Calculated properties

* tetragonal CsNa2NbO4 in I-42m, no. 121: r²SCAN r2SCAN gap without the coupling 4.52 eV
* spinel Sn3N4 in Fd-3m, no. 227, at 300 K: r²SCAN lattice thermal conductivity 43 W/(m K), isotopically pure lattice thermal conductivity 46 W/(m K), lattice thermal conductivity in 100 nm grains 13 W/(m K), lattice thermal diffusivity 19 mm²/s, isochoric heat capacity 2.32 MJ/(m³ K), heat capacity weighted anharmonic linewidth percent of frequency 0.69
* MgCdP2S6 in C2: r2SCAN+rVV10 formation energy -0.73 eV per atom
* R-3m Sb2Te3(0001) on Pbcn AlTaO4(010): r2SCAN+rVV10 with HSE06 band edges valence offset (film less substrate) 2.62 eV, conduction offset (film less substrate) -2.15 eV
* (H3O)In(HPO3)2 in P63mc: r2SCAN and r2SCAN+rVV10 (remark: has imaginary modes) electronic permittivity 2.58, refractive index 1.61, birefringence 0.100, reflectance below the gap 0.054, electronic polarisability 13.3 Å³ per formula unit, highest polar longitudinal frequency 3387 cm-1
* CdCl2-type CoCl2: PET-OMATPES (a learned potential that was trained on r2SCAN), at its own relaxed structure and not DFT's formation energy -1.02 eV per atom [observed: formation enthalpy -325.5 kJ/mol (CdCl2 type)]
* Ca2AuGeSi2 in Fmmm: r²SCAN field gradient Vzz (Ge) 4.06 ×10²¹ V/m², quadrupole coupling size (Ge) 19.3 MHz, highest NQR line (Ge) 3.10 MHz
* Cs3NaNp2S6 in C2/m: r2SCAN+rVV10 shifted to the HSE06 gap calculated onset above band gap 0.01 eV, onset of direct absorption at 10 per μm 3.49 eV, direct absorption at 589 nm 0.00 per μm, efficiency of an ideal solar cell 0.5 μm thick by direct absorption 10.9 %
* Ruddlesden-Popper Ca3Ti2O7: r²SCAN electronic permittivity 4.88, ionic permittivity 67.1, refractive index 2.21, birefringence 0.043, reflectance below the gap 0.142, electronic polarisability 19.2 Å³ per formula unit [observed: refractive index 2.22 (at 589 nm, in the basal plane)]
* monoclinic Ca3Pt4Ga2 in C2/m, no. 12: r²SCAN shear modulus 32.5 GPa, Young's modulus 86.9 GPa, Poisson ratio 0.34, density 9.16 g/cm³, hydrostatic bulk modulus 85.0 GPa, universal anisotropy index 0.60
* CaIrSiN in P4/nmm: r²SCAN elastic constant (C11) 198 GPa, elastic constant (C12) 111 GPa, elastic constant (C13) 97.5 GPa, elastic constant (C33) 265 GPa, elastic constant (C44) 71.8 GPa, elastic constant (C66) 99.2 GPa
* trigonal CsTlFe2I8 in P-3, no. 147: r2SCAN+U+rVV10 shifted to the HSE06 gap calculated onset above band gap 0.09 eV, onset of direct absorption at 10 per μm 2.13 eV, direct absorption at 589 nm 7.5 per μm, efficiency of an ideal solar cell 0.5 μm thick by direct absorption 20.6 %
* BiGaO3 in Pmc21: r²SCAN (remark: without LO-TO splitting) highest zone-center phonon frequency 691 cm⁻¹
* monoclinic Y2NiGa3 in Cm, no. 8: r²SCAN interband ε2 (3 eV) 15, interband ε2 (5 eV) 9.5
* monoclinic Ti11Se4 in C2/m, no. 12: r²SCAN rms displacement at 298 K (Ti, a) 0.073 Å, rms displacement at 298 K (Ti, b) 0.074 Å, rms displacement at 298 K (Ti, c) 0.073 Å, rms displacement at 298 K (Se, a) 0.067 Å, rms displacement at 298 K (Se, b) 0.064 Å, rms displacement at 298 K (Se, c) 0.066 Å
* triclinic RbSbS2 in P-1, no. 2: r2SCAN+rVV10 elastic constant (C24) 0.1 GPa, elastic constant (C25) -0.8 GPa, elastic constant (C26) -0.2 GPa, elastic constant (C34) -0.2 GPa, elastic constant (C35) -7.7 GPa, elastic constant (C36) -0.4 GPa